Calculated properties

Formula  Symmetry  Method  Volume V after geometry optimisation with a machine-learned force field [Å3/atom]  Formation energy from a machine learning potential at its own optimized geometries [eV/atom]  Energy relative to competing phases from a machine-learning potential at its own optimized geometries [meV atom⁻¹]
BaCu2  P6/mmm, no. 191  the learned potential PET-MAD, at its own relaxed structure and not DFT's  23.95  0.004  52
NbAuSn2  Pm, no. 6  the learned potential PET-MAD, at its own relaxed structure and not DFT's  21.18  -0.049  97